Computed values

1. RbCuCrF₆ (C2): r²SCAN+rVV10 net moment per formula unit 0.00 μB
2. CrTiBr6 (P42/m): r²SCAN+U+rVV10 (remark: the magnetic order is undecided) net magnetic moment 2.0 μB per formula unit
3. FeCoNi₃ (Imm2): DFT (PBEsol) (remark: another spin order may be lower) total spin moment 6.12 μB per formula unit
4. Li₂Mn₃O₅ (C2/m): DFT (r2SCAN) magnetic moment 0.00 μB per formula unit